r2SCAN meta-GGA predicts that CaBi2O6 (P-31m) (at 300 K) has a cubic forces at classical thermal displacements percent of harmonic of 15, a four phonon percent of heat carrying phonons scattering of 4 and a tunnelling percent of conductivity of 3.
r2SCAN meta-GGA predicts that AgBi2O4 (P4/ncc) (at 600 K) has a cubic forces at classical thermal displacements percent of harmonic of 26, a four phonon percent of heat carrying phonons scattering of 14 and a tunnelling percent of conductivity of 19.
r2SCAN meta-GGA predicts that monoclinic Y₃ONS₂ (C2/m) (absolute temperature 600 K) has a cubic forces at classical thermal displacements percent of harmonic of 21, a four phonon percent of heat carrying phonons scattering of 11 and a tunnelling percent of conductivity of 8.
r2SCAN meta-GGA gives trigonal SrVTeO₆ (P312) (absolute temperature 300 K) a cubic forces at classical thermal displacements percent of harmonic of 15, a four phonon percent of heat carrying phonons scattering of 4 and a tunnelling percent of conductivity of 10.
r2SCAN+U gives monoclinic ScGa₂MoO₆ (C2/c) (absolute temperature 600 K) a cubic forces at classical thermal displacements percent of harmonic of 23, a four phonon percent of heat carrying phonons scattering of 7 and a tunnelling percent of conductivity of 6.
r2SCAN meta-GGA gives trigonal SrRu₂O₆ (P3̄1m) (absolute temperature 300 K) a cubic forces at classical thermal displacements percent of harmonic of 16, a four phonon percent of heat carrying phonons scattering of 6 and a tunnelling percent of conductivity of 3.
r2SCAN+rVV10 gives trigonal Mn₃Si₂Te₆ (P3̄1c) (absolute temperature 600 K) a cubic forces at classical thermal displacements percent of harmonic of 27, a four phonon percent of heat carrying phonons scattering of 15 and a tunnelling percent of conductivity of 29.
r2SCAN+U gives triclinic Ca₂MnSbO₆ (P1̄) (absolute temperature 600 K) a cubic forces at classical thermal displacements percent of harmonic of 21, a four phonon percent of heat carrying phonons scattering of 17 and a tunnelling percent of conductivity of 29.
r2SCAN meta-GGA gives cubic Ba₂LaAsO₆ (Fm3̄m) (absolute temperature 600 K) a cubic forces at classical thermal displacements percent of harmonic of 18, a four phonon percent of heat carrying phonons scattering of 26 and a tunnelling percent of conductivity of 19.
r2SCAN meta-GGA predicts that cubic Mg₂Sn (absolute temperature 300 K) has a cubic forces at classical thermal displacements percent of harmonic of 23, a four phonon percent of heat carrying phonons scattering of 7 and a tunnelling percent of conductivity of 2.
r2SCAN meta-GGA gives monoclinic PrPO₄ (absolute temperature 300 K) a cubic forces at classical thermal displacements percent of harmonic of 13, a four phonon percent of heat carrying phonons scattering of 7 and a tunnelling percent of conductivity of 8.
r2SCAN meta-GGA predicts that orthorhombic BaAu₂GeS₄ (C222₁) (absolute temperature 600 K) has a cubic forces at classical thermal displacements percent of harmonic of 27, a four phonon percent of heat carrying phonons scattering of 21 and a tunnelling percent of conductivity of 25.